Simulation summary

At the DFT-PBEsol level, ScGe (space group Cmcm) (+4.5% shear deformation between [001] and [100]) shows a lowest optical phonon at the zone centre (negative if imaginary) of 113.2 cm⁻¹.
At the r2SCAN+rVV10 level, amorphous Sb25Ge21Se54 (remark: a learned potential made the glass) shows a harmonic heat capacity (500 K) of 0.278 J/(g K) and a harmonic heat capacity (600 K) of 0.279 J/(g K).
According to DFT-HSE06, Be2Si2As3P (11-1) (space group C2) (BeSiAsP termination above SiAs, from the bulk band edges) has a surface electron affinity of 4.09 eV.
At the DFT-r2SCAN level, Sn2Ga3NiY3 (space group P-62m) shows a shear modulus of 36.8 GPa, a Young's modulus of 94.4 GPa, a Poisson ratio of 0.28, a density of 6.60 g/cm³, a hydrostatic bulk modulus of 72.4 GPa and a universal anisotropy index of 1.3.
According to r2SCAN with HSE06 band edges, interstitial Na in NaBaP3O9 (space group P212121) (in the growth that favours it most) (remark: further charges may be stable) has a formation energy with Fermi level in mid gap of 0.35 eV.
At the r2SCAN + spin-orbit coupling level, Cs2SeCl2F4 (space group I4/mmm) shows a r2SCAN gap with the coupling of 2.80 eV.
According to DFT-r2SCAN, AlNiLa (space group Pnma) has a states at the Fermi level of 0.30 per eV per atom.
According to PBEsol+DMFT, HfTiSi (space group P4/nmm) has a computed band gap of 0.00 eV.
At the r2SCAN+rVV10 level, PdLa6Cl11 (space group C2/m) shows an electrons per atom (filled shells, La 5d) of 1.6, a band centre from the valence band top (filled shells, La 5d) of -3.92 eV, an electrons per atom (filled shells, La 4f) of 0.2, a band centre from the valence band top (filled shells, La 4f) of -3.62 eV, an electrons per atom (filled shells, Pd 4d) of 8.9 and a band centre from the valence band top (filled shells, Pd 4d) of -4.09 eV.
According to r2SCAN+rVV10, I-42d CuInSe2(110) on F-43m BeTe(110) has a valence offset (film less substrate) of 0.14 eV.
At the r2SCAN+rVV10 level, C13H22N2O2 (space group P-1) shows a nearest neighbours (H–N) of 1.02 Å, a nearest neighbours (C–H) of 1.09 Å and a nearest neighbours (C–O) of 1.24 Å.
At the r2SCAN+rVV10 level, C8H16O6S4Sn (space group C2/c) shows an electrons per atom (filled shells, C 2p) of 2.9, a band centre from the valence band top (filled shells, C 2p) of -5.27 eV, an electrons per atom (filled shells, O 2p) of 4.7, a band centre from the valence band top (filled shells, O 2p) of -3.56 eV, an electrons per atom (filled shells, S 3p) of 3.5 and a band centre from the valence band top (filled shells, S 3p) of -2.78 eV.